1. CsGdS2O8 [P-3]: DFT-r2SCAN principal component of the electric field gradient at the cesium site 5.24 ×10²¹ V/m², Cs quadrupolar asymmetry parameter ηQ 0.00, size of the Cs NMR quadrupolar coupling CQ 0.434 MHz, highest-frequency Cs NQR line 0.093 MHz, principal component of the electric field gradient at the gadolinium site -4.23 ×10²¹ V/m², Gd quadrupolar asymmetry parameter ηQ 0.00